Computed values

At the DFT (PBEsol) level, AgBr (F-43m) shows a volume of the conventional unit cell of 231.1 Å³ and a number of formula units Z of 4.
According to DFT (PBE), α-La₂S₃ has a cell volume (20 atoms) of 507.0 Å³.
At the DFT (r2SCAN) level, intermetallic LaCu₂Ag₃ (P6/mmm) shows a unit cell volume (6 atoms) of 114.0 Å³.
According to SevenNet-l3i5 (machine-learned potential), yttrium gallium aluminum silicide (Y₂GaAl₄Si) (Amm2) (remark: doubtful: it relaxed to a cell whose proportions differ from the given one's by over 8%) has a unit-cell volume (16 atoms) of 306.2 Å³.
At the r²SCAN+rVV10 level, C₁₇H₁₅BrO₃ (P1̄) shows a unit cell volume (72 atoms) of 690.5 Å³ and a volume per atom of 9.590 Å³.
At the HSE06+D3 level, Be4PoTe3 (I-42m) shows a cell volume (16 atoms) of 348.6 Å³ and a volume per atom of 21.79 Å³.
According to DFT (r2SCAN), L12 HfPt3 (Pm-3m) has a cell volume of 64.17 Å³ and a number of formula units Z of 1.
At the PET-OMAD-S (machine-learned potential) level, InBAl2N4 (Cm) shows a cell volume V (Z = 2) of 165.5 Å³.